First-principles data

Crystal; Space group; Case; Method; Highest principal long-wave refractive index; Energy of the single oscillator that stands for its dispersion [eV]
lead indium oxide PbIn₂O₅; Pnma; -; r2SCAN with the gap of HSE06, with independent particles; 2.26; 5.5
beryllium gallium tin oxide Be₂Ga₂SnO₇; Cmc2₁; gap: own; r2SCAN, with independent particles; 1.82; 9.1